compound  symmetry  theory  result  lab value
As2S5  P21/c  r2SCAN meta-GGA  modulus of rigidity (G) 4 GPa; Young's modulus 11 GPa  -
Ba2V2OSe2F2  I4/mmm  r2SCAN meta-GGA  modulus of rigidity (G) 43.7 GPa; Young's modulus 109 GPa; Poisson's coefficient ν 0.25; density 5.69 g/cm^3; bulk modulus under hydrostatic loading 68.0 GPa; A_U 0.51  -
AgAuS4V2  #164  r2SCAN meta-GGA  modulus of rigidity (G) 40.6 GPa; Young's modulus 104 GPa; Poisson's coefficient ν 0.28; density 6.41 g/cm^3; bulk modulus under hydrostatic loading 66.5 GPa; A_U 3.5  -
Nb2O4Sr  #57  r2SCAN meta-GGA  modulus of rigidity (G) 80 GPa; Young's modulus 207 GPa  -
Co2Ni4Si3  #62  r2SCAN meta-GGA  modulus of rigidity (G) 86.9 GPa; Young's modulus 229 GPa  -
S3Tm2  #12  r2SCAN meta-GGA  modulus of rigidity (G) 25 GPa; Young's modulus 68 GPa  -
Lu3OZr  #221  r2SCAN+rVV10  modulus of rigidity (G) 40 GPa; Young's modulus 104 GPa  -
AuPdZn  #8  r2SCAN meta-GGA  modulus of rigidity (G) 43.9 GPa; Young's modulus 120 GPa; Poisson's coefficient ν 0.37; density 13.3 g/cm^3; bulk modulus under hydrostatic loading 154 GPa; A_U 1.1  -
LaAgAl3  I4mm  r2SCAN meta-GGA  modulus of rigidity (G) 46 GPa; Young's modulus 117 GPa  -
H-BLaO3  -  r2SCAN meta-GGA  modulus of rigidity (G) 44.9 GPa; Young's modulus 119 GPa; Poisson's coefficient ν 0.32; density 5.11 g/cm^3; bulk modulus under hydrostatic loading 98.8 GPa; A_U 1.6  density 5.06 g/cm³ (high-temperature monoclinic, directly measured density)
Ba4PdSi3  #25  r2SCAN meta-GGA  modulus of rigidity (G) 14.1 GPa; Young's modulus 36.7 GPa; Poisson's coefficient ν 0.30; density 4.81 g/cm^3; bulk modulus under hydrostatic loading 29.6 GPa; A_U 0.57  -
Au3PdTi  #8  DFT-LDA  modulus of rigidity (G) 70 GPa; Young's modulus 189 GPa  -